Computed values

At the HSE06 with spin-orbit coupling level, Cu2ZnGeTe3S (space group Cm) shows a valley splitting at the valence band maximum (HSE06) of 0.000 meV and a direct–fundamental bandgap difference ΔE_g in HSE06 with SOC of 0.21 eV.